Computed values

With r2SCAN+rVV10 with HSE06 band edges, we obtain for a Cmc21 BaZnF4(010)/P3m1 CuScS2(11-20) heterostructure a VBO (BaZnF4 − CuScS2) of -5.08 eV and a CBO (BaZnF4 − CuScS2) of 0.23 eV. With r²SCAN, we obtain for NbZr5N6 (C2/m) a formation enthalpy of -1.81 eV/atom. With r²SCAN, we obtain for a (010)-oriented Sc4O surface (Cmce) (terminated by Sc over Sc and O) a shift of the outer Sc atoms toward the vacuum, relative to the slab midplane of -0.07 Å. Calculations on C12H16O3 (P21) with r2SCAN+rVV10 yield a formation enthalpy of -0.26 eV/atom. Calculations on BiInS3 (Pnma) with r2SCAN+rVV10 yield an electric field gradient V_zz at Bi of -23.1 ×10²¹ V/m², a Bi quadrupolar asymmetry parameter η_Q of 0.54, a size of the Bi NMR quadrupolar coupling C_Q of 235 MHz, a highest ν_NQR(Bi) of 38.3 MHz, an electric field gradient V_zz at In of -5.96 ×10²¹ V/m² and an In quadrupolar asymmetry parameter η_Q of 0.76. Calculations on the Ge_{i} defect in beta-germanium diselenide (P21/c) (at the chemical potential limit most favorable to the defect) with r2SCAN+rVV10 with HSE06 band edges (remark: further charges may be stable) yield an E_f(q = +2, E_F = E_VBM) of -0.75 eV, an E_f(q = +1, E_F = E_VBM) of 0.48 eV and an E_f(q = 0, E_F = E_VBM) of 1.39 eV. With r2SCAN+rVV10, we obtain for monolayer WSSe (Se side down) on Ti3C2Cl2 an energy per unit area to separate the interface into unrelaxed slabs of 0.289 J m⁻², an interfacial separation d_int of 3.373 Å, a contact work function of 4.536 eV and a vacuum level shift on adding the 2D layer of 0.800 eV. With HSE, we obtain for a (21-34)-oriented ordered BaTe0.5Se0.5 surface (R-3m) (terminated by Ba2TeSe over Ba2TeSe, from the bulk band edges) a CBM depth below vacuum of 2.33 eV.